Calculated properties

LaZnPO (P4/nmm)
functional: HSE06
unit-cell volume (Z = 2): 145.6 Å³
volume per atom: 18.20 Å³

Ba2Sr2Sn3O10 (Cmce)
functional: r²SCAN+rVV10
cell volume (68 atoms): 973.1 Å³

Mg2NF (Fd-3m)
functional: PET-MAD-S 1.6 (machine-learned potential)
unit-cell volume (64 atoms): 698.8 Å³

Heusler ScPd2In (Fm-3m)
functional: r²SCAN+rVV10
unit cell volume (16 atoms): 275.0 Å³

Ti8Ge7C (F-43m)
functional: PET-OMat-S (machine-learned potential)
unit cell volume (64 atoms): 1429 Å³

CdSbS2Cl (C2/m)
functional: HSE12
conventional cell volume: 491.9 Å³
number of atoms in the cell: 20

ZrTi2VN4 (R3m)
functional: PET-OMAD-S (machine-learned potential)
volume of the unit cell (hexagonal axes): 232.1 Å³
number of atoms in the cell: 24
volume per atom: 9.670 Å³

Zr3CoNi2Ga3 (P-62m)
functional: PET-OMat-S (machine-learned potential)
unit cell volume (Z = 1): 141.7 Å³
volume per atom: 15.74 Å³

Ag2BaGeCl6 (R3)
functional: r²SCAN+rVV10+SOC
volume of the conventional unit cell (hexagonal axes, 30 atoms): 805.9 Å³

GaAl2As3 (Imm2)
functional: PET-MAD-S 1.6 (machine-learned potential)
volume of the unit cell (Z = 2): 274.7 Å³

SrZrIrAl (F-43m)
functional: PBEsol
cell volume (Z = 4): 303.3 Å³

Cu2Mg2CdNiV4O16 (C2/m)
functional: r²SCAN+U
unit cell volume: 589.2 Å³
number of formula units Z: 2

ScAl2As3 (P-6m2)
functional: PET-OMAD-S (machine-learned potential)
unit cell volume: 112.6 Å³
number of formula units Z: 1

LaCd3PSe3 (R3m)
functional: r²SCAN+rVV10
cell volume (hexagonal axes): 672.0 Å³
number of atoms in the cell: 24

ordered Ga0.5Al0.5BSb2 (Cm)
functional: PBEsol
unit cell volume: 365.3 Å³
number of atoms in the cell: 16

NbVN2 (P3m1)
functional: LDA
volume of the conventional unit cell (Z = 1): 45.85 Å³